| crystal | space group | theory | remark | result |
|---|---|---|---|---|
| cubic OS3Sr4 | Pm-3m | LDA | - | cell volume V (8 atoms) 191.9 Å³; volume per atom 23.99 Å³ |
| orthorhombic Cd5STe4 | Imm2 | Stillinger-Weber (force field) | - | cell volume 639.0 Å³; number of formula units Z 2 |
| rhombohedral molybdenum diboride | - | r²SCAN | - | volume of the conventional unit cell (hexagonal axes) 164.2 Å³; number of formula units Z 6 |
| orthorhombic GeO8Sn3 | Immm | r²SCAN | - | unit-cell volume 273.2 Å³; number of formula units Z 2 |
| orthorhombic In2Sb2Sn3 | Pnnm | r²SCAN+rVV10 | - | volume of the unit cell 388.5 Å³; number of formula units Z 2 |
| anatase TiO2 | I41/amd | LDA | - | volume of the conventional unit cell (Z = 4) 132.6 Å³ |
| RuNi3Si8 | R-3m | PBE | - | unit cell volume (hexagonal axes, 36 atoms) 498.3 Å³; volume per atom 13.84 Å³ |
| CoCu3Al | I4mm | SevenNet-l3i5 (machine-learned potential) | doubtful: it relaxed to a cell whose proportions differ from the given one's by over 8% | volume of the conventional unit cell (10 atoms) 122.5 Å³; volume per atom 12.25 Å³ |